Crystal  Space group  System  Method  Result
Zr2SiSb3  P-4m2  -  PBEsol  resistivity of a square wire of width 8 nm at room temperature 44.2 uOhm cm
AuOCl  P21/c  -  HSE06  computed bandgap energy 1.67 eV
Cu2ScSi2  I4/mmm  -  r2SCAN  volume per atom 14.5 Å³/atom
HgPbRb2Br6  Fm-3m  -  r2SCAN+rVV10, averaged at 300 K  ⟨m_h*⟩ 0.44 m_e
LaHgI5  Cm  -  HSE06+D3  computed bandgap energy 2.15 eV
3R-MoS2  -  two-dimensional crystal, number of layers: 3  MACE-MPA-0+D3(BJ) (machine-learned potential)  cleaving energy 0.63 J m-2
Ru3Mo  P-6m2  -  r2SCAN  density of states within about 0.2 eV of the Fermi energy 0.925 states/eV per atom; mean Fermi velocity ⟨v_F⟩ 4.927 10⁵ m/s; intraband plasma frequency ω_p (isotropic average) 7.102 eV; unscreened plasma energy in the basal plane 7.388 eV; unscreened plasma frequency along c 6.491 eV; orientationally averaged ρλ figure of merit 5.613 10⁻¹⁶ Ω m²
HgK2SiTe4  I-42m  -  HSE06  volume per atom 34.0 Å³/atom